Computed values

When Nb3Sb (space group Pm-3n) (at a pressure of 8 GPa) is calculated with PBEsol+DMFT, the electronic heat capacity coefficient γ is 3.924 mJ/(mol K²). In experiments on Nb3Sb (A15, Pm-3n) at ambient pressure, the Sommerfeld coefficient is 4.4 mJ/(mol K²) (heat capacity).
When Ni7Zn3 (space group C2/m) is calculated with DFT-r2SCAN, the energy above hull is 24 meV/atom, the cohesive energy is 3.83 eV/atom, the states at Fermi level is 0.60 per eV per atom, the unenhanced Sommerfeld coefficient is 14.2 mJ/(mol K²) and the density is 9.07 g/cm³.
We ran PBEsol+DMFT on CuAl2-type FeSn2 (remark: not the ground state) and found that its electronic heat capacity coefficient γ is 57.93 mJ/(mol K²).
We ran r2SCAN+U on Ba2LaFeO6 (space group Fm-3m) and found that its vibrational entropy (50 K) is 26 J/(mol K), its vibrational entropy (100 K) is 82 J/(mol K), its vibrational entropy (200 K) is 182 J/(mol K), its vibrational entropy (298 K) is 260 J/(mol K), its vibrational entropy (600 K) is 418 J/(mol K) and its vibrational entropy (1000 K) is 541 J/(mol K).